First-principles data

r2SCAN+rVV10 predicts that C19H14O2S3 (space group P-1) has a formation energy from the elements of -0.05 eV/atom.

r2SCAN+rVV10 predicts that Co(C4H6N8)(N3)2 (space group P-1) has a formation energy from the elements of 0.22 eV/atom.